CoNi2Se4 in Cm, No. 8 | r2SCAN+rVV10 | volume of the unit cell 231.1 Å³ | number of formula units Z 2
La2NaKBr8 in P2/m, No. 10 | r2SCAN+rVV10 | conventional cell volume 435.2 Å³ | number of atoms in the cell 12 | volume per atom 36.27 Å³
InPd6Zr in P4/mmm, No. 123 | HSE06 | unit cell volume (Z = 1) 127.8 Å³
Y2SiS in I41/amd, No. 141 | r²SCAN | cell volume 372.2 Å³ | number of formula units Z 4 | volume per atom 23.26 Å³